First-principles data

With r²SCAN + spin-orbit coupling, we obtain for Br$_6$CrLiNa$_2$ [R3, No. 146] an orbital moment per Cr atom (M ∥ c) of 0.013 Bohr magnetons and a Cr orbital magnetic moment (spin quantization axis along a) of 0.013 Bohr magnetons.
With r²SCAN + spin-orbit coupling, we obtain for Mn2VF8 [I-42m] an orbital moment per Mn atom (M ∥ c) of -0.004 Bohr magnetons, an orbital moment per V atom (M ∥ c) of -0.022 Bohr magnetons, a Mn orbital magnetic moment (spin quantization axis along a) of -0.003 Bohr magnetons and a V orbital magnetic moment (spin quantization axis along a) of -0.022 Bohr magnetons.
Calculations on Co$_{15}$Fe$_2$Zr$_2$ [R-3m, No. 166] with r²SCAN + spin-orbit coupling yield a Zr orbital magnetic moment (spin quantization axis along a) of -0.020 Bohr magnetons.
With r²SCAN + spin-orbit coupling, we obtain for CoH$_5$Zr$_2$ [P4/ncc, No. 130] an orbital moment per Co atom (M ∥ c) of 0.042 Bohr magnetons, a Zr orbital magnetic moment (spin quantization axis along a) of -0.001 Bohr magnetons and a Co orbital magnetic moment (spin quantization axis along a) of 0.049 Bohr magnetons.
With r²SCAN + spin-orbit coupling, we obtain for LiO$_2$V [C2/m, No. 12] a μ$_{orb}$ of V (spins ∥ b) of -0.037 Bohr magnetons.
With r²SCAN + spin-orbit coupling, we obtain for BFeMo [Pnma, No. 62] a μ$_{orb}$ of Fe (spins ∥ b) of 0.053 Bohr magnetons.
With r²SCAN + spin-orbit coupling, we obtain for sodium vanadium jarosite (H$_6$NaO$_{14}$S$_2$V$_3$) an orbital moment per V atom (M ∥ c) of -0.015 Bohr magnetons and a V orbital magnetic moment (spin quantization axis along a) of -0.035 Bohr magnetons.
With r²SCAN + spin-orbit coupling, we obtain for Co$_2$GeLa$_2$ [C2/c, No. 15] a μ$_{orb}$ of La (spins ∥ b) of -0.001 Bohr magnetons and a μ$_{orb}$ of Co (spins ∥ b) of 0.069 Bohr magnetons.
Calculations on Nb2Fe21B6 [Fm-3m] with r²SCAN + spin-orbit coupling yield a Nb orbital magnetic moment (spin quantization axis along a) of -0.023 Bohr magnetons.
With r²SCAN + spin-orbit coupling, we obtain for Fe$_4$TaW [F-43m, No. 216] a Ta orbital magnetic moment (spin quantization axis along a) of 0.008 Bohr magnetons, a W orbital magnetic moment (spin quantization axis along a) of -0.073 Bohr magnetons and a Fe orbital magnetic moment (spin quantization axis along a) of 0.060 Bohr magnetons.
With r²SCAN + spin-orbit coupling, we obtain for NiRh$_4$V$_4$ [I4/mmm, No. 139] a V orbital magnetic moment (spin quantization axis along a) of -0.006 Bohr magnetons and a Ni orbital magnetic moment (spin quantization axis along a) of -0.001 Bohr magnetons.
Calculations on Co$_2$Sn$_2$Ti [Pmmn, No. 59] with r²SCAN + spin-orbit coupling yield a Ti orbital magnetic moment (spin quantization axis along a) of -0.006 Bohr magnetons and a μ$_{orb}$ of Ti (spins ∥ b) of -0.003 Bohr magnetons.
Calculations on CrPd$_2$Pt$_5$ [I4/mmm, No. 139] with r²SCAN + spin-orbit coupling yield a Cr orbital moment for magnetization along [110] of 0.123 Bohr magnetons and an orbital moment per Cr atom (M ∥ c) of 0.098 Bohr magnetons.
Calculations on Al$_5$Co$_4$Rh [P4/mmm, No. 123] with r²SCAN + spin-orbit coupling yield a Rh orbital magnetic moment (spin quantization axis along a) of 0.005 Bohr magnetons.
Calculations on IrMn$_2$Te$_6$ [P-31m, No. 162] with r²SCAN + spin-orbit coupling yield a Mn orbital moment for magnetization along [1 −1 0] of 0.047 Bohr magnetons and an Ir orbital moment for magnetization along [1 −1 0] of 0.027 Bohr magnetons.
Calculations on B$_2$CoHf$_2$ [Cmmm, No. 65] with r²SCAN + spin-orbit coupling yield a μ$_{orb}$ of Co (spins ∥ b) of 0.074 Bohr magnetons and a Co orbital magnetic moment (spin quantization axis along a) of 0.081 Bohr magnetons.
Calculations on CoPt$_6$Rh$_5$ [Immm, No. 71] with r²SCAN + spin-orbit coupling yield a μ$_{orb}$ of Co (spins ∥ b) of 0.096 Bohr magnetons.
Calculations on MnNiTe [F-43m, No. 216] with r²SCAN + spin-orbit coupling yield a Ni orbital magnetic moment (spin quantization axis along a) of 0.028 Bohr magnetons, a Mn orbital magnetic moment (spin quantization axis along a) of 0.016 Bohr magnetons and a Te orbital magnetic moment (spin quantization axis along a) of -0.005 Bohr magnetons.
With r²SCAN + spin-orbit coupling, we obtain for CrF$_6$In$_3$ [Fm-3m, No. 225] a Cr orbital moment for magnetization along [1 1 −1] of -0.026 Bohr magnetons and a Cr orbital moment for magnetization along [1 −1 0] of -0.026 Bohr magnetons.
With r²SCAN + spin-orbit coupling, we obtain for CoPd$_4$Pt$_4$ [I4/mmm, No. 139] an orbital moment per Co atom (M ∥ c) of 0.092 Bohr magnetons.
Calculations on GaNiV$_6$ [Pm-3, No. 200] with r²SCAN + spin-orbit coupling yield a V orbital magnetic moment (spin quantization axis along a) of -0.007 Bohr magnetons and a Ni orbital magnetic moment (spin quantization axis along a) of 0.014 Bohr magnetons.
Calculations on NaSr3RuO6 [R-3c] with r²SCAN + spin-orbit coupling yield an orbital moment per O atom (M ∥ c) of 0.003 Bohr magnetons and an O orbital magnetic moment (spin quantization axis along a) of 0.003 Bohr magnetons.
With r²SCAN + spin-orbit coupling, we obtain for CrGeHf [P-62m, No. 189] an orbital moment per Cr atom (M ∥ c) of -0.027 Bohr magnetons and a Cr orbital magnetic moment (spin quantization axis along a) of -0.025 Bohr magnetons.
With r²SCAN + spin-orbit coupling, we obtain for WCoIr2 [Amm2] an orbital moment per Co atom (M ∥ c) of 0.062 Bohr magnetons.